Simulation summary

1. Y2ScAuN in P4/mmm: DFT-r2SCAN maximum ρλ over the transport axes 46.8 ×10⁻¹⁶ Ω m²
2. V₄Mn₅Al in P4/mmm, tetragonal: DFT-r2SCAN maximum ρλ over the transport axes 18.7 ×10⁻¹⁶ Ω m², degree of spin polarization of the current 80 %
3. Zr₂Se in P4/nmm, tetragonal: DFT-r2SCAN maximum ρλ over the transport axes 66.6 ×10⁻¹⁶ Ω m², degree of spin polarization of the current 38 %
4. AuNb₂S₄ in P3m1, trigonal: r2SCAN+rVV10 maximum ρλ over the transport axes 500 ×10⁻¹⁶ Ω m²